First-principles data

Compound  Symmetry  Case  Functional  Remark  Result  experiment
TiW7  Im-3m  -  PBEsol+SOC  -  resistivity rise at 300 K 0.37 % per K; resistivity at 77 K 0.79 μΩ cm; resistivity of 8nm wire along best of three axes at 300 K 26 μΩ cm; current weighted mean free path at 300 K 24 nm; Drude lifetime at 300 K 26 fs; electronic thermal conductivity by Wiedemann Franz at 300 K 120 W/(m K)  -
Cu2HgGeS2Te2  Fmm2  -  SG4  -  volume 23.5 Å³ per atom  -
Pu2KCl7  Cmmm  -  r²SCAN+rVV10  -  calculated band gap 0.98 eV  -
Hf2ON2  P1  N interstitial (N(i))  r²SCAN with HSE06 band edges  further charges may be stable  transition level above valence band (+3/+2) 0.66 eV; transition level below conduction band (+3/+2) 2.50 eV; transition level above valence band (+2/+1) 0.85 eV; transition level below conduction band (+2/+1) 2.31 eV; transition level above valence band (+1/0) 1.42 eV; transition level below conduction band (+1/0) 1.74 eV  -
ZnPrSbO  P4/nmm  -  DFT (r2SCAN)  -  electron mass (in the ab plane) 0.13 m_e; electron mass (along c) 2.1 m_e  -
NbCrMnO6  P4_2nm  -  r²SCAN+U  -  bulk over shear modulus 2.02; longitudinal sound speed 8.53 km/s; transverse sound speed 4.66 km/s; mean sound speed 5.19 km/s; Debye temperature 710 K; minimum lattice thermal conductivity 2.1 W/(m K)  -
Rb3Pt2O6  R-3  -  DFT (r2SCAN)  -  spin polarisation of current -100 %  -
K3OI  Pm-3m  interstitial H atom (H(i)), at the defect's most favorable μ limit  r²SCAN+rVV10 with HSE06 band edges  further charges may be stable  formation energy with Fermi level at valence band top (charge +1) -1.16 eV; formation energy with Fermi level at valence band top (charge -1) 3.26 eV  -
Cs3B12H12I  R-3m  -  r²SCAN shifted to the HSE06 gap  -  refractive index at long wavelengths 1.77; electronic permittivity 3.13; refractive index at 589 nm 1.80; birefringence at long wavelengths 0.005; birefringence at 589 nm 0.006; Abbe number 38  -
InGd3S6  Pnnm  -  DFT (r2SCAN)  -  mean Bader charge (Gd) 1.94 e; mean Bader charge (In) 1.44 e; mean Bader charge (S) -1.21 e  -
Ba2NH  R-3m  -  DFT (r2SCAN)  -  rms displacement along one axis at 298 K (Ba) 0.117 Å; rms displacement along one axis at 298 K (N) 0.140 Å; rms displacement along one axis at 298 K (H) 0.200 Å  -
interface between aluminum and indium phosphide (110)  -  -  r²SCAN with HSE06 band edges  this method failed a lab check: a barrier's change between two contacts on one III–V crystal; this method failed a lab check: a barrier's change between two nitrides or other such compounds on Si or Ge  electron barrier 0.257 eV; hole barrier 1.08 eV  Al on InP: Schottky barrier for electrons 0.5 eV (300 K, n-type, highest reported value), Schottky barrier for holes 0.89 eV ((100) face, 300 K, p-type, chemically etched surface, ideality factor 1.30, I-V)
ordered Hf0.5Zr0.5O2  Pc  Sr-Mg pair (SrHf–MgHf), chemically ordered alloy  PBE0  the host may rearrange around Mg_Hf–Sr_Hf(-2)  binding energy (positive if they attract) (Mg_Hf(-2) + Sr_Hf(0) → Mg_Hf–Sr_Hf(-2)) 1.19 eV  -
MoZnSr2O6  Fm-3m  NM calculation  DFT (r2SCAN)  -  density 5.76 g/cm³; cohesive energy 5.34 eV/atom  -
GaSb4Te7  P-3m1  -  r²SCAN+rVV10  -  resistivity times mean free path along worst axis 151 ×10⁻¹⁶ Ω m²  -
Ca4NF5  Immm  -  DFT (r2SCAN)  -  electronic permittivity 2.78; ionic permittivity 6.78; refractive index 1.67; birefringence 0.104; reflectance below the gap 0.063; electronic polarisability 13.3 Å³ per formula unit  -
CaMgAu  P-62m  -  DFT (r2SCAN)  -  energy of formation -0.67 eV per atom  -
Pt6IrRh5  Immm  -  DFT (r2SCAN)  -  states at Fermi level with spin-orbit coupling 1.42 per eV per atom; cohesive energy with spin-orbit coupling 5.31 eV/atom  -
TiZr2Pb3O9  Cm  -  DFT (r2SCAN)  has imaginary modes  most imaginary phonon frequency -23 cm-1; highest phonon frequency 816 cm-1; highest longitudinal phonon frequency at gamma 777 cm-1  -
WTaS3Se  Pm  -  DFT (r2SCAN)  doubtful: it includes the strain energy of another functional's geometry  energy of formation -0.97 eV per atom  -
Na2Sb(SO4)F3  Cmce  -  r²SCAN shifted to the HSE06 gap  -  refractive index at 589 nm (along a) 1.67; refractive index at 589 nm (along b) 1.58; refractive index at 589 nm (along c) 1.65  -
Ba3SrB24  P4/mmm  -  DFT (r2SCAN)  -  interband ε2 (0.5 eV) 0.01; interband ε2 (0.75 eV) 0.01; interband ε2 (1 eV) 0.03; interband ε2 (1.25 eV) 0.05; interband ε2 (1.5 eV) 0.11; interband ε2 (2 eV) 2.3  -
Ca2WO5  P21/c  holes  HSE06+SOC  -  Seebeck coefficient at 300 K (doping 1e+18 per cm³) 632 μV/K; Seebeck coefficient at 300 K (doping 1e+19 per cm³) 435 μV/K; Seebeck coefficient at 300 K (doping 1e+20 per cm³) 249 μV/K; Seebeck coefficient at 300 K (doping 1e+21 per cm³) 101 μV/K  -
CsTa3O12Se2  P-3m1  -  DFT-PBE  -  energy of formation -2.15 eV per atom  -